1. Pt₂SrAs₂ (space group P4/nmm, No. 129): GGA-PBE volume of the unit cell (Z = 2) 205.5 Å³
2. TaKB₂O₆ (space group Pmn2₁, No. 31): r²SCAN volume of the unit cell (Z = 2) 269.8 Å³
3. MnLiNa₂Br₆ (space group P1, No. 1): r2SCAN+U+rVV10 volume of the unit cell 262.3 Å³, number of formula units Z 1
4. HgSrF₄ (space group Cmcm, No. 63): r²SCAN volume of the unit cell (24 atoms) 438.5 Å³, volume per atom 18.27 Å³